First-principles data

WIr/BeTe(001) interface | r2SCAN | interfacial energy: 1.76 J/m^2
ScNi/O-terminated diamond(110) interface | r2SCAN | interfacial energy: -2.65 J/m^2
Hf2Ga/3C-SiC(110) interface | r2SCAN | interfacial energy: 1.74 J/m^2
TiSi2/ZnO(000-1) interface | r2SCAN | interfacial energy: -1.21 J/m^2
MoSi2/O-terminated diamond(111) interface | r2SCAN | interfacial energy: -4.31 J/m^2
Mo3Ga on GaN(10-10) | r2SCAN | interfacial energy: 2.09 J/m^2
Au on CdS(10-10) | r2SCAN | interfacial energy: 0.78 J/m^2
NiSi/InP(100) interface | r2SCAN | interfacial energy: 1.12 J/m^2
Y3Si5/Ge(110) interface | r2SCAN | interfacial energy: -0.0262 J/m^2
Ti3SiC2/6H-SiC(0001) interface | r2SCAN | interfacial energy: 0.59 J/m^2
TiSe/6H-SiC(000-1) interface | r2SCAN | interfacial energy: 1.99 J/m^2
Sc5Sn3/InAlP2(001) interface | r2SCAN | interfacial energy: -0.82 J/m^2